Computed values

At the PET-MAD-S 1.6 (machine-learned potential) level, NaLiSn2Br6 (R3, no. 146) shows a unit cell volume (hexagonal axes) of 970.9 Å³ and a number of formula units Z of 3. According to r²SCAN, AgSnSiGeTe4 (P2/m) has a conventional cell volume of 212.8 Å³ and a number of atoms in the cell of 8. At the HSE06 level, CdAlSbSe (R3m, no. 160) shows a unit cell volume (hexagonal axes) of 348.4 Å³, a number of formula units Z of 3 and a volume per atom of 29.03 Å³. According to r²SCAN, C38-type manganese aluminum germanide has a unit cell volume of 88.99 Å³ and a number of formula units Z of 2. According to SevenNet-l3i5 (machine-learned potential), Li2TaNbS6 (R-3) has a volume of the conventional unit cell (hexagonal axes, 30 atoms) of 572.6 Å³. At the HSE06 level, Hf4TeSe3 (C2, no. 5) shows a unit cell volume of 325.1 Å³, a number of atoms in the cell of 16 and a volume per atom of 20.32 Å³. At the r²SCAN level, Ti9Pt2C8 (R-3m) shows a unit cell volume (hexagonal axes) of 632.1 Å³, a number of atoms in the cell of 57 and a volume per atom of 11.09 Å³. At the r²SCAN level, ReRuRh (Cmcm, no. 63) shows a unit cell volume (Z = 4) of 166.3 Å³. According to r²SCAN, TiO2(B) (C2/m) has a unit-cell volume of 286.8 Å³ and a number of formula units Z of 8. According to r²SCAN+rVV10, CsRb3Te2 (P-4m2) has a conventional cell volume of 316.0 Å³ and a number of formula units Z of 1. At the rev-vdW-DF2 level, Pd2BiTe3 (P-3m1, no. 164) shows a unit-cell volume (12 atoms) of 319.3 Å³. According to PBEsol, Rb2InBiCl6 (Fm-3m, no. 225) has a volume of the unit cell (Z = 4) of 1376 Å³. According to r²SCAN, Mn2Co3Sn (P-3m1, no. 164) has a unit cell volume (Z = 1) of 76.01 Å³ and a volume per atom of 12.67 Å³. According to r²SCAN+rVV10, BiSnF5 (Pc, no. 7) has a conventional cell volume of 214.1 Å³ and a number of formula units Z of 2. According to PBE, C15 ScCo2 (remark: doubtful) has a volume of the conventional unit cell (Z = 8) of 327.4 Å³. According to HSE06+D3, Sc15In16TiS48 (P1, no. 1) has a cell volume V (Z = 1) of 1779 Å³.